monoclinic C11H20AuClN2 (C2/c) was studied in r2SCAN+rVV10, where its volume of the conventional unit cell (Z = 4) equals 1312 Å³.
Au4NI (I-4m2) was studied in DFT-PBEsol, where its volume of the conventional unit cell equals 229.4 Å³, its number of formula units Z equals 2 and its volume per atom equals 19.12 Å³.
Within AM05, TaMo3 (P2/m) is found to have a unit cell volume of 63.35 Å³, a number of formula units Z of 1 and a volume per atom of 15.84 Å³.
Within DFT-PBEsol, rhombohedral AlTlSSe (R3m) is found to have a unit cell volume (hexagonal axes, 12 atoms) of 260.8 Å³.